Calculated properties

Ag2Pd3O4 (P6/mmm) by HSE06 -> total magnetic moment per formula unit 0.00 μB
Co2 Cr1 Ni9 (P4/mmm, No. 123) by MGGAC -> net moment per formula unit 11.65 μB
Ni3B2MnO8 (Pmc21) by PBE+U (remark: another spin order may be lower) -> total spin moment per formula unit 9.00 μB
Au4 La2 O2 Ti1 (P-1, No. 2) by r²SCAN (remark: the magnetic order is undecided) -> total magnetic moment 0.55 μB/formula unit
Br1 Ga1 Se1 (Pnma, No. 62) by r2SCAN+rVV10 -> total spin moment 0.00 μB per formula unit
Ce1 In2 (Cmmm, No. 65) by r²SCAN -> magnetic moment 0.00 μB/formula unit
delafossite CuInO2 (R-3m, No. 166) by r2SCAN+U -> total spin moment per formula unit 0.00 μB
Cl6 In1 Mn1 V1 (P312, No. 149) by r²SCAN (remark: another spin order may be lower) -> net magnetic moment 7.00 μB per formula unit
oldhamite (CaS) by GGA-PBE -> net moment 0.00 μB/formula unit
TaVCdBr6 (Cm) by MGGAC (remark: another spin order may be lower) -> total magnetic moment per formula unit 0.67 μB
trirutile MgTa2O6 by r2SCANh -> net magnetic moment 0.00 μB per formula unit
Cu1 Sc1 Sn1 (P63mc, No. 186) by GGA-PBEsol -> net moment per formula unit 0.00 μB
Co2 Ru1 Si1 (Fm-3m, No. 225) by WC (remark: another spin order may be lower) -> magnetic moment per formula unit 3.61 μB
ScZrV2O6 (P1) by r2SCAN+U -> total spin moment per formula unit 0.00 μB
Hf1 Rh2 Zn1 (Fm-3m, No. 225) by r²SCAN -> magnetic moment per formula unit 0.00 μB
Ba2Pt2Ag (Immm) by r²SCAN -> total spin moment 0.00 μB/formula unit
Cl6 Mg2 Ru1 (C2/m, No. 12) by r²SCAN -> total spin moment 0.00 μB per formula unit
Cs2 O6 Pu1 Rb3 (C2/m, No. 12) by r²SCAN -> total spin moment 1.00 μB per formula unit
Ca6 Co3 O12 Rh1 (P-1, No. 2) by r2SCAN+U -> net moment 4.00 μB/formula unit
Al1 Fe1 Li1 Mo1 (F-43m, No. 216) by r²SCAN -> net magnetisation per formula unit 0.00 μB
CoAg5 (Cmmm) by r²SCAN (remark: not the ground state) -> total magnetic moment 1.92 μB per formula unit
As1 Ga3 In1 Sb3 (R3m, No. 160) by r2SCAN+rVV10 -> magnetic moment per formula unit 0.00 μB
NiMn6SnO12 (Cm) by r²SCAN (remark: another spin order may be lower) -> M_tot 22.0 μB per formula unit
O1 Pb1 Ti2 (Cmcm, No. 63) by r²SCAN -> total magnetic moment 0.00 μB/formula unit